DFT results

r2SCAN meta-GGA run on C40 chromium disilicide (No. 180), (10-10) face, a half-occupied layer of Cr termination above 2 Si finished: outward relaxation of surface Cr atoms relative to the slab center = -0.21 angstrom
r2SCAN meta-GGA run on CaNb2O6 (Pbcn), (100) surface, ending in half a plane of Ca over O finished: outward relaxation of surface Ca atoms relative to the slab center = -0.47 angstrom
r2SCAN meta-GGA run on Nb21S8 (No. 87), (110) face, a half-occupied layer of Nb termination above Nb and S finished: outward relaxation of surface Nb atoms relative to the slab center = -0.13 angstrom
r2SCAN+rVV10 run on Si2NCl5 (No. 14), (011) face, Cl termination above Cl, Cl, Cl and Si2Cl finished: outward relaxation of surface Cl atoms relative to the slab center = -0.08 angstrom
r2SCAN+rVV10 run on CuMnTe4 (No. 10), (10-1) face, a half-occupied layer of Cu termination above Te finished: outward relaxation of surface Cu atoms relative to the slab center = -1.04 angstrom
r2SCAN meta-GGA run on CaCTeO5 (No. 61), (011) face, Ca termination above CaTeO finished: outward relaxation of surface Ca atoms relative to the slab center = -0.34 angstrom
r2SCAN meta-GGA run on Cs2RbFe(CN)6 (No. 14), (001) face, N (out of CsN) termination above Cs (out of CsN) and C finished: outward relaxation of surface N atoms relative to the slab center = 0.01 angstrom
r2SCAN meta-GGA run on Rh2WO6 (No. 136), (001) face, Rh termination above 2 O finished: outward relaxation of surface Rh atoms relative to the slab center = -0.11 angstrom
r2SCAN+rVV10 run on Ba2LaAlSe5 (No. 36), (010) face, LaSe termination above Se finished: outward relaxation of surface La atoms relative to the slab center = -0.20 angstrom, outward relaxation of surface Se atoms relative to the slab center = 0.02 angstrom
r2SCAN meta-GGA run on BaPbSi2O6 (No. 63), (110) face, Pb termination above 2 O finished: outward relaxation of surface Pb atoms relative to the slab center = -0.47 angstrom
r2SCAN meta-GGA run on YbAl2Ge2 (No. 164), (10-12) face, Ge termination above Al finished: outward relaxation of surface Ge atoms relative to the slab center = 0.01 angstrom
r2SCAN+rVV10 run on scandium oxide chloride (No. 59), (001) face, Cl termination above Sc finished: outward relaxation of surface Cl atoms relative to the slab center = 0.01 angstrom
r2SCAN+rVV10 run on BaLaAuTe3 (No. 63), (001) face, a half-occupied layer of BaAuTe termination above Te finished: outward relaxation of surface Ba atoms relative to the slab center = -0.60 angstrom, outward relaxation of surface Te atoms relative to the slab center = 0.35 angstrom, outward relaxation of surface Au atoms relative to the slab center = -0.55 angstrom
r2SCAN meta-GGA run on Ba3Lu2O6 (No. 139), (103) face, Ba termination above 2 O finished: outward relaxation of surface Ba atoms relative to the slab center = -0.20 angstrom
r2SCAN meta-GGA run on Co6Ge2B (No. 38), (011) face, Co termination above Ge finished: outward relaxation of surface Co atoms relative to the slab center = -0.18 angstrom
r2SCAN meta-GGA run on YCrO4 (I41/amd), (101) surface, ending in O over CrO and 2 O finished: outward relaxation of surface O atoms relative to the slab center = -0.06 angstrom